Computed values

crystal; symmetry; case; method; ⟨δ⟩ relative to InSb [mm/s]
Ba2 Cu1 Pd4 Sb3; P-4m2; antimony-121 Mössbauer spectra; DFT (r2SCAN); 1.02
MnAuSb2; Pm; 121Sb Mössbauer spectrum; DFT (r2SCAN); -1.82
LaRu2Sb2; P4/nmm; 121Sb Mössbauer spectrum; DFT (r2SCAN); 2.11
Sb4 Se1 Te2; R-3m; antimony-121 Mössbauer spectra; r2SCAN+rVV10; -4.59
Np1 S6 Sb3; P21/m; antimony-121 Mössbauer spectra; r2SCAN+rVV10; -5.81
Pd2 Sb2 Y1; P4/nmm; antimony-121 Mössbauer spectra; DFT (r2SCAN); 0.58
Sc2HfSb3; I4/mmm; 121Sb Mössbauer spectrum; r2SCAN+rVV10; 1.58
Y2Pd4CuSb3; P-4m2; 121Sb Mössbauer spectrum; DFT (r2SCAN); 2.18